Calculated properties

formula; space group; functional; remark; result
CdTe₃Zn₂; Cc, monoclinic; r²SCAN + SOC; -; ni at 900 K 4.3e+15 per cm³
Cd₃HgTe₄; P4̄3m, cubic; r²SCAN + SOC; The undoped crystal's own electrons and holes change the coefficient by 10 μV/K or more up to 10¹⁸ per cm³ at 600 K and up to 10¹⁹ at 900 K, and the second set's often at heavier doping and lower temperature too. Those values, of which some even have their sign reversed, hang on the gap, and on giving electrons and holes the same relaxation time. r2SCAN usually makes a gap too narrow. HSE06 gives these bands a gap of 0.82 eV; "ni at room temperature 1.9e+14 per cm³; ni at 600 K 6.7e+16 per cm³; ni at 900 K 6.6e+17 per cm³"
D022 niobium trialuminide; -; HSE06 + SOC; -; "ni at room temperature 2.9e+20 per cm³; ni at 600 K 3.3e+20 per cm³; ni at 900 K 3.9e+20 per cm³"
Fe2P-type GePt₂; -; HSE06 + SOC; -; "ni at room temperature 2.1e+21 per cm³; ni at 600 K 2.1e+21 per cm³; ni at 900 K 2.2e+21 per cm³"
AsS2; P21; r²SCAN + SOC; -; ni at 900 K 1.9e+16 per cm³